r2SCAN run on SrAgZnF6 [C2/c] finished: n(Ag 4d) per atom summed over filled states = 9.3, Ag 4d-band center vs. VBM (occupied states) = -2.32 eV, n(Zn 3d) per atom summed over filled states = 10, Zn 3d-band center vs. VBM (occupied states) = -3.30 eV, n(F 2p) per atom summed over filled states = 5.7, F 2p-band center vs. VBM (occupied states) = -2.93 eV